Within r2SCAN+rVV10 with HSE06 band edges, the orthorhombic Rb2PtS2 (001)/cubic NaCl (100) interface is found to have a hole barrier from the film into the substrate of 4.31 eV and an electron barrier from the substrate into the film of 0.0363 eV.
the cubic AlAs (110)/tetragonal InGaAs2 (100) [zincblende (110)] interface, coincidence cell 3 was studied in r2SCAN+rVV10 with dielectric-dependent hybrid r2SCAN band edges (remark: this method missed its lab check), where its hole barrier from the film into the substrate equals -0.84 eV and its electron barrier from the substrate into the film equals 0.81 eV.
Fm-3m GeTe(110) on I-42d CuGaSe2(101) was studied in r2SCAN+rVV10 with HSE06 band edges, where its hole barrier from the film into the substrate equals 0.947 eV and its electron barrier from the substrate into the film equals -0.135 eV.
the cubic SrF2 (110)/rhombohedral BaTiO3 (11-20) interface was studied in r2SCAN+rVV10 with HSE06 band edges, where its hole barrier from the film into the substrate equals -3.01 eV and its electron barrier from the substrate into the film equals 2.39 eV.
Within r2SCAN+rVV10 with HSE06 band edges, the cubic InAs (110)/monoclinic Te2O5 (001) interface is found to have a hole barrier from the film into the substrate of 2.59 eV and an electron barrier from the substrate into the film of -0.45 eV.
the tetragonal AgAlS2 (110)/tetragonal ZnGeP2 (110) interface, coincidence cell 2 was studied in r2SCAN+rVV10 (remark: this method missed its lab check), where its hole barrier from the film into the substrate equals -0.92 eV and its electron barrier from the substrate into the film equals 0.20 eV.
Within r2SCAN+rVV10 with HSE06 band edges, the orthorhombic Sr2PdO3 (001)/tetragonal PbTiO3 (210) interface is found to have a hole barrier from the film into the substrate of 0.175 eV and an electron barrier from the substrate into the film of -0.652 eV.
Within r2SCAN+rVV10 with HSE06 band edges, the rhombohedral NaHoS2 (0001)/orthorhombic Ag2BaSnSe4 (001) interface (remark: 4f levels left out) is found to have a hole barrier from the film into the substrate of -0.742 eV and an electron barrier from the substrate into the film of 1.50 eV.
Within r2SCAN+rVV10 with HSE06 band edges, C2/m CuNbO3(110) on P-4m2 HgCdTe2(001) [zincblende (100)] is found to have a hole barrier from the film into the substrate of -1.39 eV and an electron barrier from the substrate into the film of 0.42 eV.
the cubic MgRh2O4 (100)/tetragonal AgGaS2 (101) interface was studied in r2SCAN+rVV10 with HSE06 band edges, where its hole barrier from the film into the substrate equals -0.883 eV and its electron barrier from the substrate into the film equals -0.0370 eV.
Within hybrid DFT (HSE06), the cubic AlAs (110)/tetragonal ZnSiAs2 (110) interface, coincidence cell 2 (remark: not checked against measurements) is found to have a hole barrier from the film into the substrate of -0.35 eV and an electron barrier from the substrate into the film of -0.07 eV.
Within r2SCAN+rVV10 with HSE06 band edges, the rhombohedral RbLuSe2 (10-14)/hexagonal SrAs (10-10) interface is found to have a hole barrier from the film into the substrate of -1.43 eV and an electron barrier from the substrate into the film of 0.65 eV.
Within r2SCAN+rVV10 with HSE06 band edges, the cubic Ge (111)/rhombohedral CrGeTe3 (0001) interface is found to have a hole barrier from the film into the substrate of 0.422 eV.
Within r2SCAN+rVV10 with HSE06 band edges, the cubic KMgF3 (110)/tetragonal TaBO4 (100) interface is found to have a hole barrier from the film into the substrate of -2.17 eV and an electron barrier from the substrate into the film of 2.34 eV.
Within r2SCAN+rVV10 with HSE06 band edges, the cubic Sc2O3 (100)/monoclinic ScTaO4 (010) interface is found to have a hole barrier from the film into the substrate of 0.16 eV and an electron barrier from the substrate into the film of 0.05 eV.
Within r2SCAN+rVV10 with HSE06 band edges, the rhombohedral CaCN2 (01-12)/tetragonal Ba2OTe (001) interface is found to have a hole barrier from the film into the substrate of -1.22 eV and an electron barrier from the substrate into the film of 1.22 eV.
the monoclinic LiTa3O8 (110)/tetragonal InGaAs2 (100) [zincblende (110)] interface, coincidence cell 2 was studied in r2SCAN+rVV10 with HSE06 band edges, where its hole barrier from the film into the substrate equals -3.50 eV and its electron barrier from the substrate into the film equals 0.846 eV.
the cubic LiF (100)/cubic Li2O (111) interface was studied in r2SCAN+rVV10 with HSE06 band edges, where its hole barrier from the film into the substrate equals -4.07 eV and its electron barrier from the substrate into the film equals 1.11 eV.
the cubic CaS (100)/tetragonal K2HgO2 (001) interface was studied in r2SCAN+rVV10 with HSE06 band edges, where its hole barrier from the film into the substrate equals 1.41 eV and its electron barrier from the substrate into the film equals 1.51 eV.
Within r2SCAN+rVV10 with HSE06 band edges, F-43m SiGe(110) on R-3m KNdS2(10-11) (remark: 4f levels left out) is found to have a hole barrier from the film into the substrate of 2.08 eV and an electron barrier from the substrate into the film of 0.0142 eV.
Pa-3 PtP2(110) on F-43m InSb(110) was studied in r2SCAN+rVV10 with HSE06 band edges, where its hole barrier from the film into the substrate equals -0.29 eV and its electron barrier from the substrate into the film equals 1.37 eV.
Within r2SCAN+rVV10 with HSE06 band edges, the orthorhombic BaSiO3 (001)/hexagonal Na3Sb (0001) interface is found to have a hole barrier from the film into the substrate of -3.53 eV and an electron barrier from the substrate into the film of 2.04 eV.
Within r2SCAN+rVV10 with HSE06 band edges, the tetragonal YVO4 (100)/rhombohedral KYS2 (0001) interface is found to have a hole barrier from the film into the substrate of -3.81 eV and an electron barrier from the substrate into the film of -2.61 eV.
Within r2SCAN+rVV10 with HSE06 band edges, the trigonal Si3N4 (10-10)/tetragonal Zr3GeO8 (101) interface is found to have a hole barrier from the film into the substrate of 1.29 eV and an electron barrier from the substrate into the film of 1.72 eV.